First-principles data

FeGe₂ (space group Fm3̄m); r2SCAN + spin-orbit coupling; Fe orbital moment for magnetization along the c axis: 0.059 μ_B; orbital moment per Fe atom (M ∥ a): 0.056 μ_B
LaMg₂Al (space group Cmcm); r2SCAN; free-carrier plasma energy without interband screening: 2.29 eV; minimum Drude plasma frequency over polarization directions: 2.18 eV; lowest plasmon energy ħω_pl: 11.59 eV; localised surface plasmon Q factor (−ε1/ε2) for 633 nm light: 0.34; fraction of incident sunlight absorbed by an opaque specimen: 37 %; visible transmittance T_vis at a film thickness of 10 nm: 19 %
ReNiB (space group Pnma); Meep, on r2SCAN; contrast of the reticle's dense line/space pattern: 94.9 %; two-pitch best-focus delta of the mask: 6.5 nm
Rh₅Ge₂As (space group Pbam); r2SCAN; electric field gradient Vzz at Ge: 10.4 ×10²¹ V/m²; Ge-site field-gradient asymmetry parameter: 0.15; Ge NQCC (absolute value): 49.5 MHz; frequency of the uppermost Ge NQR line: 8.24 MHz; electric field gradient Vzz at As: 11.4 ×10²¹ V/m²; As-site field-gradient asymmetry parameter: 0.03
pyrochlore Eu₂Ti₂O₇; r2SCAN; closest Ti–O contact distance: 1.97 Å; closest Eu–O contact distance: 2.21 Å
Fe₅Ni₃ (space group Cmmm), (0 2 1) slab; r2SCAN; work function φ: 4.86 eV
Bi₃Se₄(0001) [R3̄m]/SiSe₂(100) [Ibam] interface; r2SCAN+rVV10 (remark: this method failed a lab check: work of separation); ideal work of separation: 0.14 J/m²
interface of Ga₀.₁₈₇₅Al₀.₈₁₂₅N with Ga₀.₅Al₀.₅N, (0001) orientation, at the in-plane lattice constant of GaN; HSE06 + spin-orbit coupling; CBO (Ga0.5Al0.5N − Ga0.1875Al0.8125N): -0.415 eV; theoretical bandgap of Ga0.1875Al0.8125N: 4.669 eV; theoretical bandgap of Ga0.5Al0.5N: 4.121 eV
Ba₄NiSbO₈ (space group Cmmm); r2SCAN+U and HSE06; high-frequency dielectric constant: 4.62; phonon contribution to the static permittivity: 10.2; n: 2.15; double refraction: 0.265; optical reflectivity at photon energies below Eg: 0.133; electronic polarizability αe: 28.5 Å³ per formula unit
Hf3VMn8 (space group P3m1); r2SCAN; electric field gradient Vzz at V: -1.56 ×10²¹ V/m²; V-site field-gradient asymmetry parameter: 0.34; V NQCC (absolute value): 1.96 MHz; frequency of the uppermost V NQR line: 0.414 MHz
SrCaAg2 (space group Amm2); r2SCAN; bulk modulus K: 34 GPa
SrRh₂As₂ (space group P2₁/c); HSE12s; density of states within about 0.4 eV of the Fermi energy: 0.283 states/eV per atom